Computed values

Calculations on cubic Sr$_4$Po$_3$S (No. 221) with DFT (PBEsol) yield a V/N of 36 Å3/atom.

Calculations on Mg4TaNbN6 (Cm) (+2.4% biaxial strain in the (100) plane) with DFT (PBEsol) yield a V/N of 13 Å3/atom.